DFT results

Q: What does PBEsol give for Hf6PdSn (No. 143)?
A: The volume of the unit cell is 481.4 Å³, the number of formula units Z is 3 and the volume per atom is 20.06 Å³.

Q: What does PBEsol give for Si2N2O (Cmc21)?
A: The volume of the unit cell is 240.0 Å³ and the number of formula units Z is 4.